rhombohedral Al1 In4 N1 Sb4 (R3m) by PBEsol => volume of the unit cell (hexagonal axes) 887.8 Å³, number of formula units Z 3, volume per atom 29.59 Å³